Calculated properties

Crystal & Symmetry & Case & Functional & Remark & Result \\
\hline
(001)-oriented MnGa$_{12}$ surface & Im-3 & d$_{slab}$ = 7.5 Å & HSE12s & - & magnetic moment 0.3 μB/atom \\
Ag$_{2}$SiS$_{3}$ & P2$_{1}$/c & - & HSEsol+SOC & - & calculated band gap 2.4 eV \\
Ga$_{2}$Se$_{2}$Te & Cc & neutral v$_\text{Te}$ defect, 40-atom supercell & DD-RSH-CAM & - & calculated widest gap near the Fermi level 1.921 eV; calculated gap between filled and empty levels 1.921 eV \\
orthorhombic MnCoSi & Pnma & uniaxial strain ε = +1% along [010] & TM & - & magnetic moment 1.3 μB/atom \\
Ga$_{3}$AlBAs$_{5}$ & Cm & Fe$_\text{Ga}$ defect (site 2 of 3), site fraction 1/15 & DFT (r2SCAN) & - & net spin moment of the cell 5 μB; largest spin moment on one atom 3.548 μB \\
C$_{16}$H$_{6}$O$_{8}$Pb$_{2}$ & C2/m & v$_\text{C}$ defect, 4i site at (0.2, 0, 0.66) & r2SCAN+rVV10 with HSE06 band edges & further charges may be stable & transition level above valence band (+1/0) 0.31 eV; transition level below conduction band (+1/0) 2.94 eV; transition level above valence band (0/-1) 2.83 eV; transition level below conduction band (0/-1) 0.42 eV \\
BaSnGeO5 & C2/c & (100) surface, ending in O over O and BaSnGeO & DFT (r2SCAN) & - & filled surface states above valence top 0.35 eV; tensile surface stress averaged over directions 1.6 N/m \\
iridarsenite (IrAs$_{2}$) & - & r2SCAN-optimized structure & PBE0 & - & calculated least direct gap 2.18 eV \\
InGa7Te2Se6 & P3m1 & - & r2SCAN+D3(BJ) & - & lattice constant a 3.861 Å; lattice constant c 32.88 Å; density 5.210 g/cm³; mean distance to the nearest neighbour 2.499 Å; shortest distance from Te to its first shell of neighbours 2.606 Å; longest distance from Te to its first shell of neighbours 2.756 Å \\
Mn3Si2Se6 & P-31c & - & r2SCAN+rVV10 & - & bulk modulus 50 GPa \\
C$_{2}$H$_{3}$CuN$_{4}$S & P2$_{1}$/c & - & r2SCAN+rVV10 & - & bulk modulus 27 GPa \\
NdMn$_{12}$ & I-4m2 & - & DFT (r2SCAN) & - & states at the Fermi level 0.43 per eV per atom \\
(100)-oriented EuDyCuS$_{3}$ surface & Pnma & outermost layer S, subsurface Dy and S & DFT (r2SCAN) & 4f levels left out & calculated gap at face 0.00 eV \\
Cs$_{4}$CaCl$_{6}$ & R-3c & - & r2SCAN+rVV10 & - & hole mass (in the ab plane) 15 m_e; hole mass (along c) 22 m_e \\
C$_{6}$H$_{12}$BNO$_{6}$ & C222$_{1}$ & - & r2SCAN with spin–orbit coupling & - & valence spin splitting 0.00 meV; conduction spin splitting 0.00 meV \\
Ca2RuO4 & Pbca & neutral Ca vacancy, Ca-rich & DFT (r2SCAN) & - & unrelaxed formation energy 7.23 eV \\
C4H4Cl2 & P-1 & - & PET-OMAD-S+D3(BJ) (machine-learned potential) & - & volume 13 Å³/atom \\
VFeNi$_{4}$ & Cmmm & - & r2SCAN-L & doubtful: it includes the strain energy of another functional's geometry & formation energy -0.1 eV/atom \\
Nd$_{2}$Si$_{2}$O$_{7}$ & P2$_{1}$/c & - & DFT (r2SCAN) & - & mean Bader charge (Nd) 2.31 e; mean Bader charge (Si) 3.31 e; mean Bader charge (O) -1.60 e \\
Cs$_{2}$PtI$_{4}$Br$_{2}$ & I4/mmm & - & r2SCAN+rVV10 & - & hole mass (in the ab plane) 0.54 m_e; hole mass (along c) 50 m_e \\
K2Pb3I8 & C2/m & - & r2SCAN+rVV10 & - & band centre from the valence band top (filled shells, I 5p) -1.25 eV \\
Rb2LiNbS4 & P-1 & - & r2SCAN+rVV10 & - & calculated least direct gap 2.69 eV \\
Ba2AcSbO6 & R-3 & 121Sb Mössbauer spectrum & DFT (r2SCAN) & - & isomer shift against InSb (Sb) 7.96 mm/s; quadrupole coupling (Sb) -0.04 mm/s; field gradient Vzz (Sb) 0.087 ×10²¹ V/m²; field gradient's asymmetry (Sb) 0.00 \\
C10H16N2O3Te4 & C2/c & - & PBEsol+D3(BJ) & - & hole mass (harmonic mean over directions) 6.423 m_e \\